{"formula": "Li1 Mg1 Na1 Se2", "sg": "P3m1", "xc": "r²SCANh", "volume of the conventional unit cell (5 atoms) [Å³]": 111.2}
{"formula": "Mo2 Re2 S3 Te5", "sg": "P3m1", "xc": "rVV10", "unit-cell volume [Å³]": 278.5, "number of formula units Z": 1}
{"formula": "Ag7Au2Cu", "sg": "Pm", "xc": "EAM (force field)", "unit cell volume [Å³]": 165.0, "number of formula units Z": 1}
{"formula": "B8 Fe1 Zn1", "sg": "C2/m", "xc": "GGA-PBEsol", "volume of the unit cell [Å³]": 157.5, "number of atoms in the cell": 20}
{"formula": "Mg6Ti8N7", "sg": "P-3m1", "xc": "r²SCAN", "conventional cell volume [Å³]": 276.2, "number of atoms in the cell": 21}
{"formula": "La8N4Te3Se3", "sg": "Pm", "xc": "MACE-MPA-0 (machine-learned potential)", "cell volume [Å³]": 491.3, "number of atoms in the cell": 18}
{"formula": "In2TeSe", "sg": "P63mc", "xc": "r²SCAN+D3(BJ)", "cell volume (8 atoms) [Å³]": 262.7}
{"formula": "Ca1 F6 Pd1", "sg": "R3̄", "xc": "GGA-PBEsol", "volume of the unit cell (hexagonal axes) [Å³]": 343.8, "number of formula units Z": 3}